Calculated properties

HfZrTiRuN4 in P2/m, 1 + 1 superlattice | DFT-r2SCAN | density 9.156 g/cm^3 | mean distance to the closest neighbouring atom 2.194 angstrom | lattice constant a 5.204 angstrom | lattice parameter b 3.209 angstrom | unit cell dimension c 5.509 angstrom | conventional-cell β 110.7 degrees
cubic ordered Sc0.75In0.25N in Pm-3m, +1% biaxial strain in the (001) plane | DFT-PBEsol | density 5.409 g/cm^3 | mean distance to the closest neighbouring atom 2.248 angstrom | shortest N nearest-neighbour distance 2.248 angstrom | distance from N to its farthest first-shell neighbor 2.285 angstrom | strain component in the direction normal to (001) -0.628 %
Ba6NiAg2 in Amm2 | r²SCAN+rVV10 | density 5.26 g/cm^3 | formation energy ΔEcp relative to the most competing phases 95 meV/atom | cohesive energy 2.75 eV/atom | density of states at the Fermi energy 0.83 per eV per atom
monoclinic Co3CuKO8 in C2/m | r²SCAN+U | density 3.80 g/cm^3